With r2SCAN, we obtain for Ag5Li4 [I4/mmm] a volume of the conventional unit cell (Z = 2) of 318.0 Å³ and a volume per atom of 17.66 Å³.